{"compound": "Ca3Y", "space_group": "#129", "method": "TPSS", "density of states within about 0.2 eV of the Fermi level [states/eV per atom]": 1.374}
{"compound": "CaLaPt2As2", "space_group": "P-3m1", "method": "r²SCAN", "colour CIELAB (L*)": 67, "colour CIELAB (a*)": 5, "colour CIELAB (b*)": 5, "colour CIELAB (C*)": 7}
{"compound": "BS2", "space_group": "#14", "method": "r2SCAN+D3(BJ)", "lattice constant a [Å]": 6.814, "lattice constant b [Å]": 10.54, "lattice constant c [Å]": 7.711, "β of the conventional cell [°]": 117.6}
{"compound": "BrCl2Cu2Tl", "space_group": "#11", "method": "r2SCAN+rVV10", "calculated band gap [eV]": 2.05}